DFT results

Compound & Space group & Method & Result \\
\hline
cubic Si$_3$Ge$_5$ & P$\bar{4}$3m, no. 215 & r²SCAN & conventional cell volume 173.4 Å³; number of formula units Z 1; volume per atom 21.67 Å³ \\
cubic TiNbMoCu & F$\bar{4}$3m, no. 216 & AM05 & conventional cell volume 242.1 Å³; number of atoms in the cell 16 \\
triclinic Mo$_2$O$_3$(PO$_4$)$_2$ & P$\bar{1}$, no. 2 & r2SCAN+U & conventional cell volume 192.0 Å³; number of atoms in the cell 15 \\
tetragonal Ti$_2$MnIr$_2$AuAl$_2$ & P$\bar{4}$m2, no. 115 & r²SCAN & conventional cell volume (8 atoms) 114.1 Å³ \\
rhombohedral ScCuF$_6$ & R$\bar{3}$m, no. 166 & PBEsol & conventional cell volume (hexagonal axes) 244.6 Å³; number of atoms in the cell 24; volume per atom 10.19 Å³ \\
orthorhombic MgCdZn$_4$Te$_6$ & Pmm2, no. 25 & r²SCAN & conventional cell volume (Z = 1) 365.7 Å³ \\
monoclinic SnGe$_2$ & C2/m, no. 12 & PBEsol & conventional cell volume 318.6 Å³; number of formula units Z 4; volume per atom 26.55 Å³ \\
rhombohedral SrNiSi$_2$ & R$\bar{3}$m, no. 166 & r2SCAN+rVV10 & conventional cell volume (hexagonal axes) 225.0 Å³; number of formula units Z 3 \\
β-lithium antimonide & - & PBEsol & conventional cell volume (Z = 4) 273.2 Å³ \\
orthorhombic Nb$_6$Mo$_5$Al & Immm, no. 71 & r²SCAN & conventional cell volume (24 atoms) 401.4 Å³ \\
CuMg4V2O10 & C2 & r2SCANh & conventional cell volume (Z = 4) 716.7 Å³ \\
Cd2HgZnS4 & I-42m & MACE-MPA-0 (machine-learned potential) & conventional cell volume 396.0 Å³; number of formula units Z 2 \\
tetragonal Pt$_5$InGe & P4/mmm, no. 123 & r²SCAN & conventional cell volume (Z = 1) 114.4 Å³ \\
rock-salt ZrN & Fm-3m & LDA & conventional cell volume 92.64 Å³; number of atoms in the cell 8 \\
tetragonal Al$_3$N$_2$As & I$\bar{4}$m2, no. 119 & LDA & conventional cell volume 161.2 Å³; number of formula units Z 2 \\
triclinic GdPSe$_3$S & P$\bar{1}$, no. 2 & r2SCAN+rVV10 & conventional cell volume 313.2 Å³; number of formula units Z 2 \\
monoclinic Mg$_2$Bi$_2$S$_4$BrCl & Cm, no. 8 & vdW-DF3-opt1 & conventional cell volume 455.4 Å³; number of formula units Z 2; volume per atom 22.77 Å³ \\
cubic TiWCo$_4$ & F$\bar{4}$3m, no. 216 & MACE-MPA-0 (machine-learned potential) & conventional cell volume (24 atoms) 293.2 Å³; volume per atom 12.22 Å³ \\
tetragonal BeZn$_4$STe$_4$ & I$\bar{4}$, no. 82 & r2SCAN+D3(BJ) & conventional cell volume 497.5 Å³; number of formula units Z 2 \\
NbZrTiO6 & P3m1 & PBE & conventional cell volume 93.59 Å³; number of formula units Z 1 \\
tetragonal RbNa$_2$ReO$_4$ & I$\bar{4}$, no. 82 & MACE-MPA-0 (machine-learned potential) & conventional cell volume 276.6 Å³; number of atoms in the cell 16; volume per atom 17.29 Å³ \\
trigonal CdClI & P3m1, no. 156 & rVV10 & conventional cell volume 92.12 Å³; number of atoms in the cell 3 \\
Ba2ZrS6 & P42/nmc & r2SCAN+rVV10 & conventional cell volume (Z = 2) 437.9 Å³ \\
tetragonal SrAgCu & I$\bar{4}$m2, no. 119 & PET-MAD-S 1.6 (machine-learned potential) & conventional cell volume 294.2 Å³; number of formula units Z 4; volume per atom 24.51 Å³ \\
tetragonal TlGaAs$_2$ & I$\bar{4}$2d, no. 122 & r2SCAN+rVV10 & conventional cell volume 415.8 Å³; number of formula units Z 4; volume per atom 25.99 Å³ \\
orthorhombic Sc$_2$AgCd & Pmma, no. 51 & PBEsol & conventional cell volume (Z = 2) 161.9 Å³ \\
Rb3TeF & Pm-3m & r²SCAN & conventional cell volume (5 atoms) 168.8 Å³; volume per atom 33.75 Å³ \\
orthorhombic NbMo & Imma, no. 74 & PBEsol & conventional cell volume (Z = 4) 130.1 Å³ \\
tetragonal V$_4$GaSiSb$_2$ & I4/mcm, no. 140 & r²SCAN & conventional cell volume 537.0 Å³; number of formula units Z 4 \\
monoclinic Li$_5$Fe$_5$Cr$_2$O$_{12}$ & C2, no. 5 & r2SCAN+U & conventional cell volume 433.4 Å³; number of formula units Z 2 \\
tetragonal Sn$_2$Au$_4$SbBi & I4/mmm, no. 139 & PET-MAD-S 1.6 (machine-learned potential) & conventional cell volume 382.8 Å³; number of atoms in the cell 16 \\
trigonal V$_2$O & P$\bar{3}$m1, no. 164 & N12 & conventional cell volume 30.62 Å³; number of formula units Z 1; volume per atom 10.21 Å³ \\